DFT results

Within r²SCAN, Na3AlS3O12 [R-3] is found to have a calculated band-gap energy of 6.54 eV.

Within r²SCAN+rVV10, SnIn2GeBr6 [P4mm] is found to have a calculated band-gap energy of 0.71 eV.

Within HSE06, Sc2CBr2 [P-3m1] is found to have a calculated band-gap energy of 1.49 eV.

Within G0W0 with spin-orbit coupling, NH4AlGeO4 [Pna2_1] is found to have a calculated band-gap energy of 7.40 eV.